Simulation summary

tetradymite-type Bi2TeSe2 was studied in r2SCAN+rVV10, where its electric field gradient V_zz at Se equals -6.19 ×10²¹ V/m² and its EFG asymmetry (Se) equals 0.00.

YAgW2O8 [#12] was studied in r2SCAN meta-GGA, where its Ag phonon band center equals 70 cm^-1, its Y phonon band center equals 179 cm^-1, its W phonon band center equals 197 cm^-1 and its O phonon band center equals 461 cm^-1.

YCoC2 [Amm2] was studied in MACE-MPA-0 (machine-learned potential), where its formation energy from the elements equals -0.41 eV atom⁻¹.

Within r2SCAN+U, a random mixed crystal of Ba3Mn0.5V1.5O8 [#166] is found to have a volume per atom of 15.8 Å³/atom.

Within r2SCAN+rVV10, Pt2CrSe6 [#12] (300 K) is found to have a third-order anharmonic force in classically sampled thermal configurations as a percent of the harmonic force of 17, a four-phonon percentage of the total scattering rate of heat-carrying phonons of 7 and a Wigner coherence term as a percentage of total κ_L of 1.

Ta4CrRh [#10] was studied in DFT (PBEsol), where its volume per atom equals 15.9 Å³/atom.

Within r2SCAN meta-GGA, Mg4Ga2N [#141] is found to have a formation energy from the elements of -0.44 eV atom⁻¹.

BaNi2Si [#166] was studied in DFT (PBEsol), where its formation energy from the elements equals -0.47 eV atom⁻¹.

Rb2RuBr2F4 [P-1] was studied in r2SCAN meta-GGA, where its m_e* (DOS) equals 18 m₀, its effective density of states at the conduction band edge at room temperature equals 1.9e+21 cm⁻³, its separation between the lowest conduction band and the next one of the same spin equals 0.01 eV, its hole effective mass equals 9.2 m₀, its m*_DOS,h equals 8.7 m₀ and its hole effective density of states (Nv) at room temperature equals 6.4e+20 cm⁻³.

BaRh5As3 [Cmcm] was studied in r2SCAN meta-GGA, where its ⟨V_Bader⟩(Ba) equals 24.7 Å^3, its ⟨V_Bader⟩(Rh) equals 17.1 Å^3 and its ⟨V_Bader⟩(As) equals 16.7 Å^3.

CoIr6Pt [#12] was studied in r2SCAN meta-GGA, where its computed E_g^SOC equals 0.00 eV.

Within r2SCAN meta-GGA, LaCoPN [#129] is found to have a position of the reflectivity dip of 670 nm and a reflectance at the local minimum of the reflection spectrum of 24 %.